DFT results

compound, symmetry, theory, result
tetragonal HfH₂(101) deposited on tetragonal KInTe₂(100), -, r²SCAN+rVV10, shortest distance across 2.58 Å; interface dipole -0.16 eV
KTl₂RuBr₈, P2/m, r²SCAN+rVV10, "band centre from the Fermi level (filled shells, Ru 4d) -2.31 eV; electrons per atom (filled shells, Br 4p) 5.3; band centre from the Fermi level (filled shells, Br 4p) -2.95 eV"
K₂Se₅S₄, P1, r²SCAN+rVV10, "electrons per atom (filled shells, K 3p) 6.0; band centre from the valence band top (filled shells, K 3p) -13.69 eV; electrons per atom (filled shells, Se 4p) 4.2; band centre from the valence band top (filled shells, Se 4p) -2.96 eV; electrons per atom (filled shells, S 3p) 4.2; band centre from the valence band top (filled shells, S 3p) -3.89 eV"
Sr₃Ir, Pnma, r²SCAN+rVV10, net moment 0.00 μB per atom